Computed values

With r2SCAN+rVV10, we obtain for a-C-Si (44 at.% Si, balance C, density 2.352 g/cm³) (remark: a learned potential made the glass) a Young's modulus of 205.998 GPa, a mean bond length of 1.884 Å, a formation energy of 0.385 eV/atom and a pressure of -8.307 GPa.
Calculations on amorphous silicon-hydrogen (63 at.% Si and 37 at.% H, density 2.088 g/cm³) with r2SCAN+rVV10 (remark: a learned potential made the glass) yield a Young's modulus of 77.6 GPa, a mean coordination of 4.00, a mean bond length of 2.321 Å, a formation energy of 0.209 eV/atom and a pressure of 4.6 GPa.